Calculated properties

## CuPSe4 in C2/c, holes
r2SCAN+SOC results
remark: The undoped crystal's own electrons and holes change the coefficient by 10 μV/K or more up to 10¹⁸ per cm³ at 600 K and up to 10²⁰ at 900 K, and the second set's often at heavier doping and lower temperature too. Those values, of which some even have their sign reversed, hang on the gap, and on giving electrons and holes the same relaxation time. r2SCAN usually makes a gap too narrow. HSE06 gives these bands a gap of 1.24 eV
Seebeck coefficient at 600 K (doping 1e+18 per cm³): 308 μV/K
Seebeck coefficient at 600 K (doping 1e+19 per cm³): 547 μV/K
Seebeck coefficient at 600 K (doping 1e+20 per cm³): 358 μV/K
Seebeck coefficient at 600 K (doping 1e+21 per cm³): 167 μV/K

## ordered LaPSe0.875S0.125 in Pm, #6
GGA-PBEsol results
volume: 23.7 Å³/atom